Calculated properties

| Compound | Symmetry | Theory | Result |
|---|---|---|---|
| WNbSiGe | Pmm2, #25 | MS2 | unit cell volume 126.0 Å³; number of atoms in the cell 8 |
| LiAlSe2 | Pmm2 | DFT-r2SCAN | unit cell volume (4 atoms) 91.26 Å³; volume per atom 22.81 Å³ |
| MnFeCoNi | P2/m, #10 | DFT-PBE | unit cell volume 44.20 Å³; number of formula units Z 1; volume per atom 11.05 Å³ |
| KAs2Te | Pnma | r²SCAN+rVV10 | unit cell volume (Z = 16) 2063 Å³ |
| P4ON6 | Pc, #7 | DFT-r2SCAN | unit cell volume 852.7 Å³; number of formula units Z 6; volume per atom 12.92 Å³ |
| 2H-barium manganese trioxide | P63/mmc, #194 | DFT-PBEsol | unit cell volume 134.3 Å³; number of atoms in the cell 10; volume per atom 13.43 Å³ |
| Si5C4Ge | I-4, #82 | DFT-PBEsol | unit cell volume (20 atoms) 239.7 Å³ |
| montroydite (mercury monoxide) | Pnma, #62 | rev-vdW-DF2 | unit cell volume 133.3 Å³; number of formula units Z 4; volume per atom 16.66 Å³ |